Tl3InCl4 (R-3m) by r2SCAN, of the electrons alone, at long wavelengths => linear birefringence 0.003, optical index n 2.340
CrCl2 (Pnnm), double counting: following, kelvin: 600 by PBEsol+DMFT at 600 K => magnetic-ion contribution to the states at the poorer edge of the DMFT gap (0 if there is no gap or a wide band sets it) 76 %, average long-lived magnetic moment of the Cr atoms from DMFT 3.9 μB